First-principles data

When BaIr2P2 [I4/mmm, tetragonal] is calculated with DFT (PBEsol), the volume of the unit cell is 194.3 Å³ and the number of formula units Z is 2.